First-principles data

When Ge1 Pt2 Ru2 Si3 in #6 is calculated with PBE, the unit cell volume (8 atoms) is 118.1 Å³. We ran vdW-DF2 on Ba1 Ca2 Ga4 in #71 and found that its unit cell volume (Z = 2) is 423.5 Å³ and its volume per atom is 30.25 Å³. When La1 Pd5 Sb1 in #123 is calculated with r2SCAN+rVV10, the unit cell volume is 130.8 Å³ and the number of atoms in the cell is 7. We ran B3LYP on Ca1 O6 Ta2 in #62 and found that its unit cell volume is 459.7 Å³, its number of formula units Z is 4 and its volume per atom is 12.77 Å³.